Calculated properties

Compound  Symmetry  Case  Theory  Remark  Monte Carlo electron mobility along the field [cm² V⁻¹ s⁻¹]
InSiS3  P-31m  bands: hse06, direction: fastest, kelvin: 300, field: 100, length: 50, mass: 0.53, alpha: 0.16  ensemble Monte Carlo (on r2SCAN's valleys corrected by HSE06, with an input set by hand)  with an input chosen by hand  61